DFT results

Compound; Symmetry; Method; Remark; net spin moment [Bohr magnetons per atom]
NbSe2Cl2; C2/m; r²SCAN+rVV10; -; 0.00
Ca4MnO6; R-3c; r2SCAN; -; 0.00
MgTlBi; Pnma; r²SCANh; -; 0.00
Mn5Fe4Si3; P-3m1; r2SCAN; -; 0.58
W2BeB; Amm2; r2SCAN; -; 0.00
LaAcF6; P21/m; PBEsol; -; 0.00
scheelite-type SrMoO4; I41/a; r²SCAN+U; -; 0.00
Sc4Ir7Si6; Im-3m; PBEsol; -; 0.00
LaRuAsH; P4/nmm; r2SCAN; -; 0.00
SrS3; Aea2; r2SCAN; -; 0.00
SrSnWO5; Pnma; r2SCAN; -; 0.00
K2SiF6; P-3m1; PBEsol; -; 0.00
SrMn(AsO4)2; P-3; r²SCAN+U; -; 0.00
Si3F10; Cm; r²SCAN+D4; -; 0.00
Cu2TiAl; I4/mmm; r2SCAN; -; 0.00
TeS2; Pbca; r²SCAN+D4; -; 0.00
BaI2; P-3m1; r²SCAN+rVV10; -; 0.00
MgCdAs4; F222; HSE06; -; 0.00
Tm2PdSi3; P6/mmm; r2SCAN; 4f moments left out; 0.00
BaHgTe2; Pmc21; r²SCAN+rVV10; -; 0.00
CaHfS3; Pnma; r²SCAN+rVV10; -; 0.00
NaLi2AsS4; Pna21; r2SCAN; -; 0.00
MoBe12; I4/mmm; r2SCAN; -; 0.00
ZrTi3As2; P4/mmm; r2SCAN; -; 0.00